DFT results

With HSE06 hybrid DFT, we obtain for UAg₂Tl₂Se₄ [C2/m, monoclinic] a calculated band gap of 1.8 eV.

Calculations on In2AlP2Sb [P3m1] with PET-OMat-S (machine-learned potential) (remark: without LO-TO splitting) yield a highest zone-center phonon frequency of 331 cm-1.

Calculations on BaO₆ [C2/c, monoclinic] with HSE06 hybrid DFT yield a sizes of the largest moments within atomic spheres (O) of 0.47 μB.

Calculations on Ag₄Ca₃I₁₀ [P1̄, triclinic] with r2SCAN with the gap of HSE06, with independent particles yield a film's extinction coefficient k at 193 nm of 1.14 and a film's refractive index n at 193 nm of 2.13.